Within DFT (r2SCAN), hexagonal IrGe (P6_3/mmc) is found to have a unit-cell volume (4 atoms) of 64.68 Å³.
Within DFT (r2SCAN), triclinic CaBeSiO4 (P-1) is found to have a volume of the conventional unit cell (56 atoms) of 611.0 Å³.
Within DFT (r2SCAN), rhombohedral Li3PdGa3O8 (R-3m) is found to have a unit cell volume (hexagonal axes, Z = 3) of 432.4 Å³.
trigonal Ga2AsSb (P3m1) was studied in hybrid DFT (HSE06), where its unit cell volume equals 206.8 Å³ and its number of formula units Z equals 2.